Calculated properties

Ca3MoO6 (space group No. 148) / r²SCAN+U / cell volume V (hexagonal axes): 828.0 Å³ / number of atoms in the cell: 60 / volume per atom: 13.80 Å³
Li2OPY (space group No. 123) / r2SCAN / cell volume V: 73.15 Å³ / number of formula units Z: 1 / volume per atom: 14.63 Å³
K6O2S (space group P-31m) / SG4 / unit cell volume (Z = 1): 274.6 Å³
Cd2MgTe4Zn (space group No. 8) / r2SCAN / unit cell volume: 529.7 Å³ / number of formula units Z: 2 / volume per atom: 33.11 Å³